AM05+U run on Rb2MnI6 (space group Fm-3m) (remark: other calculations of this phase find no net moment) finished: net moment per formula unit = 3.59 μB
PBE run on ThBeSi (space group P6₃/mmc, No. 194) finished: total spin moment = 0.00 μB/formula unit
r2SCAN run on Sc₁₁Rh₄In₉ (space group Cmmm, No. 65) finished: total magnetic moment = 0.90 μB per formula unit
PBE+U run on Cs₂CaMnF₆ (space group P4/mmm, No. 123) finished: total magnetic moment = 0.00 μB/formula unit
r2SCAN run on AgMg2AlTe4 (space group I-42m) finished: total magnetic moment = 0.00 μB/formula unit
r2SCAN run on Na₃InThO₅ (space group Cm, No. 8) finished: net magnetic moment = 0.00 μB/formula unit
r2SCAN run on CoRh5 (space group Pmmm) finished: net moment per formula unit = 0.00 μB
r2SCAN+rVV10 run on CsGdZnSe₃ (space group Cmcm, No. 63) finished: total spin moment = 0.00 μB per formula unit
r2SCAN+rVV10 run on Ra₃PbO (space group P6₃/mmc, No. 194) finished: net magnetic moment = 0.00 μB per formula unit
r2SCAN run on HfTaBi (space group P4/nmm, No. 129) finished: net magnetic moment = 0.00 μB per formula unit
RPBE run on C15 ZrCo₂ (space group Fd-3m, No. 227) finished: magnetic moment = 0.97 μB per formula unit
TASK run on LiCrCoIO₆ (space group R3, No. 146) (remark: another spin order may be lower) finished: magnetic moment = 6.72 μB per formula unit